| Compound | Space group | Case | Theory | Result | experimental value |
|---|---|---|---|---|---|
| K2MnI6 | P2_1/c, monoclinic | - | r²SCAN | largest atomic moment 3.63 μB; magnetisation 0.10 T; lead of parallel spins over the best other order 4 meV per magnetic atom | - |
| Mg5Ni3Mn4O7 | P4/mmm, tetragonal | - | r²SCAN | energy of formation -1.98 eV/atom | - |
| Li3Ca | Pm-3m | - | PBE | volume 27.1 Å³/atom | - |
| SnBiPo | P4/nmm, tetragonal | - | r²SCAN | theoretical band gap 0.00 eV | - |
| LaCrO3 | R-3c, rhombohedral | transition: Néel | r2SCAN+U fit to orders, Monte Carlo | Néel temperature by the fit to orders 185 K | LaCrO3 (Pnma): Néel temperature 282 K (Cr sublattice ordering) |
| BaSnTi2O6 | P4/mmm, tetragonal | - | GW (G₀W₀@PBE) | theoretical smallest direct gap 2.833 eV | - |
| Sr3Ni2O5Cl2 | I4/mmm | - | r²SCAN | net moment 0.00 μB/atom | - |
| LaLuO3 | P3m1, trigonal | - | r²SCAN | density 8.23 g/cm³; energy above competing phases 102 meV/atom; cohesive energy 7.04 eV/atom | - |
| NbSe2 | P6_3/mmc, hexagonal | ultrathin sheet, 3-layer | r2SCAN+D3(BJ)-ATM | cleavage energy 0.34 J/m2 | - |
| CaHg2TiF6 | Fm-3m | - | r2SCAN+rVV10 | volume 15.8 Å³/atom | - |
| Mg4Ni2PtO8 | I4/mmm, tetragonal | - | r2SCAN+U | energy above competing phases 6 meV/atom | - |
| PtBe5 | F-43m, cubic | - | r²SCAN | net moment 0.00 μB/atom | - |
| α-NaFeO2-type SrHfN2 | R-3m, rhombohedral | (11-20) facet, thickness t = 9.9 Å | PET-MAD-S 1.6 (machine-learned potential) | surface energy 1.47 J/m2 | - |
| AgAlGeSe4 | I-4, tetragonal | - | r2SCAN+rVV10 | energy of formation -0.54 eV/atom | - |
| Ra2MoO5 | Pna2_1, orthorhombic | - | HSE06 | theoretical least direct gap 4.32 eV; density 7.74 g/cm³ | - |
| ThMnCoGe2 | I4/mmm, tetragonal | - | r²SCAN | density 9.13 g/cm³; energy above competing phases 39 meV/atom; cohesive energy 4.87 eV/atom; states at Fermi level 0.43 per eV per atom | - |
| tetragonal Zr2Cu | - | - | PBEsol, harmonic | lowest optical phonon at Γ (negative if imaginary) by PBEsol 133 cm⁻¹; highest phonon at Γ without the LO shift by PBEsol 215 cm⁻¹; lowest phonon among the waves that double the cell (negative if imaginary) by PBEsol 2 cm⁻¹; most imaginary phonon (negative, or 0 if there is none) by PBEsol 0 cm⁻¹; top of the phonon spectrum by PBEsol 215 cm⁻¹; mean phonon frequency by PBEsol 136 cm⁻¹ | - |
| delafossite CuScO2 | R-3m, rhombohedral | - | r²SCAN | electronic permittivity by r2SCAN 5.53 | - |
| Ba2FeTaO6 | Fm-3m, cubic | - | r²SCAN | largest atomic moment 3.96 μB; magnetisation 0.00 T; lead of parallel spins over the best other order -29 meV per magnetic atom | - |
| CaAlF5 | P21/m | - | r²SCAN | net moment 0.00 μB/atom | - |
| Sc5AlN6 | C2/m, monoclinic | (100) facet, thickness t = 13.2 Å | PET-MAD-S 1.6 (machine-learned potential) | surface energy 1.32 J/m2 | - |
| W2Ir3B5 | Imm2 | - | r²SCAN | density 15.59 g/cm³; energy above competing phases -61 meV/atom; cohesive energy 7.20 eV/atom; states at Fermi level 0.27 per eV per atom | - |
| Sb2GaP2As | I-4m2, tetragonal | - | PBEsol | density 4.880 g/cm³; mean distance to the nearest neighbour 2.518 Å; lattice constant a 3.847 Å; lattice constant c 20.69 Å; mean distance from the Sb site to its 4 nearest neighbours 2.712 Å | - |
| SCl3F3 | I-4, tetragonal | - | r2SCAN+D4 | volume 21.5 Å³/atom | - |